formula; symmetry; method; Weiss constant θ [K]
KYFeCl6; C2; r²SCAN+U+rVV10; -0.74
Ti3SeCl7; P3; r²SCAN+U+rVV10; 89
Na3Fe5O9; C2/c; r2SCAN; -1430